Q: What does HSE06 + spin-orbit coupling give for electrons in TiS3 (Cmcm)?
A: The Seebeck coefficient at 900 K (doping 1e+18 per cm³) is -575 μV/K, the Seebeck coefficient at 900 K (doping 1e+19 per cm³) is -456 μV/K, the Seebeck coefficient at 900 K (doping 1e+20 per cm³) is -263 μV/K and the Seebeck coefficient at 900 K (doping 1e+21 per cm³) is -108 μV/K.